Calculated properties

N3S4Cl in Cmcm by r2SCAN+D4 => cell volume 694.1 Å³, number of formula units Z 4, volume per atom 21.69 Å³
Nb5Ir in C2/m by DFT (r2SCAN) => cell volume (12 atoms) 207.2 Å³
MoNiAl in P-6m2 by SCAN+rVV10 => cell volume (3 atoms) 39.93 Å³
YIn2Ga9N12 in P1 by GFN1-xTB (tight binding) => cell volume 321.3 Å³, number of formula units Z 1, volume per atom 13.39 Å³
SrPtO3 in Cmcm by DFT (PBEsol) => cell volume 246.6 Å³, number of formula units Z 4
Ru2CoNi in P2/m by WC => cell volume 49.84 Å³, number of formula units Z 1, volume per atom 12.46 Å³
L1₁-ordered PtCu by DFT (PBEsol) => cell volume (hexagonal axes) 80.40 Å³, number of atoms in the cell 6, volume per atom 13.40 Å³
MoI2 in Cmce by PBE+U (remark: it relaxed far from the starting structure) => cell volume (Z = 24) 3474 Å³, volume per atom 48.25 Å³
Ga2SnTe in I-42d by r2SCAN+rVV10 => cell volume 471.5 Å³, number of formula units Z 4
La2O2Te in I4/mmm by HSEsol => cell volume (Z = 2) 216.5 Å³
SrSn in Pnma by DFT (r2SCAN) => cell volume (Z = 4) 278.6 Å³
MgCdSn2Se4 in P2/m by rev-vdW-DF2 => cell volume (8 atoms) 198.6 Å³
Y2CTe in R-3m by DFT (r2SCAN) => cell volume (hexagonal axes) 268.9 Å³, number of formula units Z 3, volume per atom 22.41 Å³
Ti7Fe9Al2 in R-3m by DFT (r2SCAN) => cell volume (hexagonal axes) 739.8 Å³, number of formula units Z 3, volume per atom 13.70 Å³
Sr4CdGe3 in Pmm2 by DFT (r2SCAN) => cell volume (Z = 1) 245.0 Å³
NbLi in Pmma by PET-OMAD-S (machine-learned potential) => cell volume (4 atoms) 67.61 Å³, volume per atom 16.90 Å³